First-principles data

With DFT-r2SCAN, we obtain for Y3RhSi3 [C2/m] a calculated band gap of 0.0 eV.